Simulation summary

Pd(001) on Nb2O5(110) (B-type pentoxide structure) by r²SCAN+rVV10 => interlayer distance at the interface 1.93 angstrom
TlBa2Sr2V3O12 in I41/acd by r2SCAN => volume per atom 16.5 A^3/atom
Se₇₉Ge₂₁ glass by r²SCAN+rVV10 (remark: a learned potential made the glass) => optical relative permittivity ε_opt 6.22, εs 7.70
Si₂C₃ in R3m, P = 4 GPa by rev-vdW-DF2 => theoretical Eg 0.00 eV
CaCuScTe₂Se in Cmcm by r2SCAN (remark: without LO-TO splitting) => highest Γ-point phonon frequency 237 1/cm
InSbSe2 in R-3m by r²SCAN+rVV10 => shear modulus μ 25 GPa, Young's modulus (Y) 63 GPa
Tl₂ScNpSe₄ in P2/m by r²SCAN+rVV10 shifted to the HSE06 gap => long-wavelength refractive index 2.93, high-frequency relative permittivity 8.61, refractive index n (λ = 589 nm) 3.07, birefringence Δn at long wavelengths 0.140, birefringence at 589 nm 0.290, direct absorption edge (α = 1 μm⁻¹) 1.33 eV
Ta₃Te₂ in I4/mmm, two-dimensional (2D) nanosheet, 2L by HSE06+D3(BJ) => theoretical Eg 0.00 eV
CaCo₂Ge₂ in I4/mmm by r2SCAN => compression modulus 86 GPa
CoIrSi in Pnma by r2SCAN => ⟨q_Bader⟩(Co) 0.24 e, ⟨q_Bader⟩(Ir) -1.44 e, ⟨q_Bader⟩(Si) 1.20 e
Fe₃CoNi₆ in P2₁/m by r2SCAN => formation enthalpy -0.08 eV atom⁻¹
Sc₃Te₂Se in C2/m by r2SCAN => ⟨q_Bader⟩(Sc) 1.52 e, ⟨q_Bader⟩(Te) -1.40 e, ⟨q_Bader⟩(Se) -1.76 e
YRh₂Si in P6₃/mmc by r2SCAN => temperature coefficient of resistance (TCR) at 300 K 0.37 % per K, 77 K resistivity 5.8 μΩ·cm, electrical resistivity ρ at 300 K of a 8 nm wire oriented along the most favourable of the three axes 21 μΩ·cm, current-weighted MFP at 300 K 7.5 nm, Drude momentum relaxation time at 300 K 14 fs, electronic thermal conductivity from the Wiedemann–Franz law at 300 K 20 W/(m K)
Mg₂FeSbO₆ in R3 by r²SCAN+U => single-crystal elastic constant C15 3.6 GPa
NaAcPH in P4/nmm by SevenNet-0 (machine-learned potential) => softest optical mode frequency at q = 0 (negative if unstable) 73.57 1/cm
Ti₂IrZn₅ in Pbam by r2SCAN => perceptual lightness L* 78, a* 1, CIELAB b* (+ yellow, − blue) 6, chroma in the CIE L*a*b* colour space 6
MnIr8 in I4/mmm by r2SCAN => formation enthalpy -0.10 eV atom⁻¹
AgF in P63/mmc by r2SCAN => density of states effective mass for electrons 0.41 m_e, 300 K effective density of conduction-band states NC 6.7e+18 cm⁻³, energy separation to the next conduction band 4.10 eV, effective hole mass 3.0 m_e, mdh* 15 m_e, VB effective density of states at 300 K 1.4e+21 cm⁻³
La₆P₂Te₃Se in C2/m by r²SCAN+rVV10 => volume-normalized absorption cross section of a small nanosphere in water (400–700 nm) 8.9 μm²/μm³, volume-normalized absorption cross section of a small nanosphere in water (700–1350 nm) 22 μm²/μm³
cadmium(II) telluride, point defect Cr_{Cd}, under the most favorable growth conditions for the defect by r²SCAN+rVV10 with HSE06 band edges => defect formation energy at the valence band maximum (q = +2) 0.92 eV, defect formation energy at the valence band maximum (q = +1) 0.49 eV, defect formation energy at the valence band maximum (q = 0) 0.88 eV, defect formation energy at the valence band maximum (q = -1) 2.14 eV
Ca3SbP in Pm-3m by r²SCAN+rVV10 => compression modulus 42 GPa
GaAl₂Te₃ in C2/m by HSE06 + spin-orbit coupling => thermopower S (undoped, best-conducting direction, 900 K) -28 μV K⁻¹, Seebeck coeff. (intrinsic, 2nd most conductive direction, 900 K) -686 μV K⁻¹, thermoelectric power of the undoped crystal along its least conducting principal axis at 900 K -100 μV K⁻¹
ZrHf₃N₄ in I4/mmm, constrained to the ZrTi₃N₄ lattice by HSE06 => average DOS within approximately ±0.2 eV of the Fermi level 0.227 states/eV per atom
TiCoB₃ in Cmcm by r2SCAN => minimum B–B interatomic distance 1.74 angstrom, distance between the nearest cobalt and boron atoms 2.00 angstrom, distance between the nearest titanium and boron atoms 2.34 angstrom
Co₅Al in Cmmm by r2SCAN => magnetization M 1.37 Bohr magnetons per atom
CrAu₄ in I4/m by r2SCAN => magnetization M 0.80 Bohr magnetons per atom
C₈H₈CoN₄O₂S₂ in P2₁/c, (010)-oriented surface, top layer H, then H and C by r²SCAN+rVV10 => on-site magnetic moment μ of the outermost Co atoms 2.44 Bohr magnetons
Cs₃KCr₂O₈ in P-3m1 by r2SCAN => theoretical direct band gap 3.41 eV
La₃HfPd₁₂ in P4/mmm by r2SCAN => Drude plasma energy ħΩ_p 3.76 eV, rms Fermi velocity ⟨v_F²⟩^(1/2) 6.67 ×10⁵ m/s, interconnect figure of merit ρλ 25.2 ×10⁻¹⁶ Ω m², min. plasma freq. 3.75 eV, ħω_p (max) 3.76 eV, figure of merit ρλ along the optimal transport axis 23.4 ×10⁻¹⁶ Ω m²
La₃Y₂Si₅ in Cmcm by r2SCAN (remark: the magnetic order is undecided) => magnetization M 0.00 Bohr magnetons per atom
LiCm2IrO6 in P21/c by HSE06 => theoretical direct band gap 1.09 eV
Na7Co2O6 in C2/c by HSEsol => formation enthalpy -1.40 eV atom⁻¹